Simulation summary

At the MACE-MPA-0 (machine-learned potential) level, Ba2SnOS3 (space group Immm) shows a volume of the unit cell (Z = 2) of 348.5 Å³ and a volume per atom of 24.89 Å³. At the r2SCAN level, Y5P4Se (space group Immm) shows a volume of the unit cell of 461.6 Å³, a number of formula units Z of 2 and a volume per atom of 23.08 Å³. According to HSE06+D3(BJ), trigonal Hg₃InGa₂Te₃I₃ (space group P31m) has a volume of the unit cell of 392.1 Å³ and a number of atoms in the cell of 12. According to r2SCAN, triclinic Au₃IrOF₄ (space group P1̄) has a volume of the unit cell (18 atoms) of 275.9 Å³. At the PBEsol level, tetragonal SrCd₄ (space group I4/mmm) shows a volume of the unit cell of 257.6 Å³, a number of atoms in the cell of 10 and a volume per atom of 25.76 Å³. At the r2SCAN level, tetragonal CaDy₄Zn₅ (space group P4/mmm) shows a volume of the unit cell (10 atoms) of 226.2 Å³ and a volume per atom of 22.62 Å³. According to r2SCAN, Sn6Se2TeS3 (space group C2) (remark: doubtful: the cells may differ in a second way, such as a distortion that only some of them made, so their differences needn't come from the stated change) has a volume of the unit cell (Z = 2) of 659.6 Å³. At the r2SCAN level, FeGa2 (space group P4/mmm) shows a volume of the unit cell of 44.10 Å³ and a number of formula units Z of 1.